Calculated properties

Within PET-OMAD-S+D3(BJ) (machine-learned potential), ScY2GaN4 [R-3m, no. 166] is found to have a formation enthalpy of -1.6 eV per atom.
Within DFT-PBEsol, K2P4O11 [C2] is found to have a formation enthalpy of -2.2 eV per atom.